According to r2SCAN, Pt3Sn4 (#166) has a TCR at 300 K of 0.34 % per K, a ρ(77 K) of 2.9 uOhm cm, a 8 nm wire resistivity at 300 K along the best of three axes of 24 uOhm cm, a current-weighted electron mean free path at 300 K of 11 nm, a τ_Drude (300 K) of 9.9 fs and an electronic contribution to the thermal conductivity at 300 K (Wiedemann–Franz law) of 55 W m⁻¹ K⁻¹.
At the r2SCAN level, Sc3As2Te (#194) shows a TCR at 300 K of 0.38 % per K, a ρ(77 K) of 2.4 uOhm cm, a 8 nm wire resistivity at 300 K along the best of three axes of 29 uOhm cm, a current-weighted electron mean free path at 300 K of 14 nm, a τ_Drude (300 K) of 28 fs and an electronic contribution to the thermal conductivity at 300 K (Wiedemann–Franz law) of 35 W m⁻¹ K⁻¹.
According to r2SCAN, TaNbC2 (P4/mmm) has a TCR at 300 K of 0.39 % per K, a ρ(77 K) of 3.1 uOhm cm, a 8 nm wire resistivity at 300 K along the best of three axes of 26 uOhm cm, a current-weighted electron mean free path at 300 K of 3.4 nm, a τ_Drude (300 K) of 3.6 fs and an electronic contribution to the thermal conductivity at 300 K (Wiedemann–Franz law) of 34 W m⁻¹ K⁻¹.
According to PBEsol + SOC, YPtP (#187) has a TCR at 300 K of 0.36 % per K, a ρ(77 K) of 5.2 uOhm cm, a 8 nm wire resistivity at 300 K along the best of three axes of 37 uOhm cm, a current-weighted electron mean free path at 300 K of 6.0 nm, a τ_Drude (300 K) of 8.7 fs and an electronic contribution to the thermal conductivity at 300 K (Wiedemann–Franz law) of 24 W m⁻¹ K⁻¹.